{"compound": "Ra3Sc2S6", "space_group": "I4/mmm", "method": "r2SCAN+rVV10 shifted to the HSE06 gap", "calculated absorption edge offset above E_g [eV]": 0.92, "absorption threshold for vertical transitions at α = 10 μm⁻¹ [eV]": 3.28, "direct contribution to the absorption coefficient at 589 nm [per μm]": 0.00, "theoretical maximum power conversion efficiency of a 0.5 μm thick solar cell from direct absorption [%]": 4.6}
{"compound": "TiNbAl", "space_group": "P6_3/mmc", "method": "PBEsol+DMFT", "maximum long-time d-shell magnetic moment in the paramagnetic phase [μ_B]": 0.099, "maximum instantaneous local moment of a d shell [μ_B]": 1.730, "mass enhancement factor": 1.139}